DFT results

With derived from AMSET without the carriers' screening of phonons (r2SCAN's bands fitted to HSE06's, with spin-orbit coupling), and from the phonons' Boltzmann equation (r2SCAN+rVV10), we obtain for Cu2GaAlS4 (I-4) a p-type zT_max at 600 K with κ_lat extrapolated from 300 K of 0.227.

Calculations on Bi2CaMg2 (P-3m1, #164) with derived from AMSET without the carriers' screening of phonons (r2SCAN's bands fitted to HSE06's, with spin-orbit coupling), and from the phonons' Boltzmann equation (r2SCAN) yield a p-type zT_max at 600 K with κ_lat extrapolated from 300 K of 0.266.